Computed values

Formula  Symmetry  System  Theory  Remark  Result
hexagonal gallium nitride  -  Be_{Ga}–Mg_{Ga} center  DFT-HSE06  the host may rearrange around Be_Ga–Mg_Ga(+1)  net spin moment (charge +1) 1 μB
β-Ga2O3  C2/m  Fe on Ga's site next to interstitial Li  DFT-HSE06  -  net spin moment (charge +2) 4 μB; net spin moment (charge +1) 5 μB; net spin moment (charge 0) 4 μB
α-quartz SiO2  P3221  Hf on Si's site next to a vacancy of Si  DFT-HSE06  the host may rearrange around Hf_Si–v_Si(-1); Hf_Si–v_Si can rearrange into a lower defect  net spin moment (charge -1) 1 μB
zircon-type ZrSiO4  -  P_{Si}–H_{i} center  DFT-HSE06  -  net spin moment (charge +2) 0 μB; net spin moment (charge 0) 0 μB; net spin moment (charge -2) 0 μB